First-principles data

Task: estimate the DFT-HSE06 result for Si incorporated on the Al sublattice (Si_Al) in Al2GaN3 (space group Cc) (Wyckoff position 4a (0.5, 0.08, 0.5)).
Answer: transition level above valence band (+1/0) 4.49 eV and transition level below conduction band (+1/0) 0.07 eV

Task: estimate the DFT-r2SCAN result for VSiO9P2 (space group P-1).
Answer: energy of formation -2.5 eV per atom

Q: What does DFT-HSE06 give for PtUSb (space group P6_3/mmc)?
A: The net moment is 0.9 μB per atom.

Q: What does r2SCAN+rVV10 give for cubic HoS(100) on a tetragonal Ca3BN3(110) substrate?
A: The shortest distance across is 2.20 Å and the interface dipole is 0.82 eV.

Task: estimate the DFT-r2SCAN result for GaAc2LaN3 (space group P2_1) (species: N2).
Answer: energy to give off N2 2.94 eV per molecule and mass that the first step gives off as N2 1.0 %

Q: What does DFT-r2SCAN give for PdCo2Ti8Sb4 (space group I-42m)?
A: The field gradient Vzz (Ti) is 2.18 ×10²¹ V/m², the field gradient's asymmetry (Ti) is 0.92, the quadrupole coupling size (Ti) is 13.0 MHz, the highest NQR line (Ti) is 2.54 MHz, the field gradient Vzz (Co) is 1.36 ×10²¹ V/m² and the field gradient's asymmetry (Co) is 0.43.

Q: What does DFT-r2SCAN give for Chevrel-phase Mo3S4?
A: The resistivity rise at 300 K is 0.36 % per K, the resistivity at 77 K is 83 μΩ cm, the resistivity of 8nm wire along best of three axes at 300 K is 550 μΩ cm, the current weighted mean free path at 300 K is 0.90 nm, the Drude lifetime at 300 K is 3.5 fs and the electronic thermal conductivity by Wiedemann Franz at 300 K is 1.4 W/(m K).

Task: estimate the DFT-HSE06 result for ordered Sc0.5In0.5N (space group P-4m2) (uniaxial strain ∥ [001]: -0.75%).
Answer: computed band gap 2.3 eV

Q: What does DFT-r2SCAN give for PtRuHfMg (space group F-43m)?
A: The electrons per atom (filled shells, Hf 5d) is 3.0, the band centre from the Fermi level (filled shells, Hf 5d) is -3.21 eV, the electrons per atom (filled shells, Ru 4d) is 7.7, the band centre from the Fermi level (filled shells, Ru 4d) is -2.22 eV, the electrons per atom (filled shells, Pt 5d) is 9.0 and the band centre from the Fermi level (filled shells, Pt 5d) is -4.37 eV.

Task: estimate the DFT-HSE06 result for MgGa2GeN4 (space group Pmn21).
Answer: net moment 0.0 μB per atom

Task: estimate the DFT-r2SCAN result for Zr3Y4O12 (space group P-1).
Answer: mean Bader charge (Y) 2.24 e, mean Bader charge (Zr) 2.67 e and mean Bader charge (O) -1.41 e

Task: estimate the r2SCAN+rVV10 result for CuZnO3H3Cl (space group P2_1/m).
Answer: net moment 0.0 μB per atom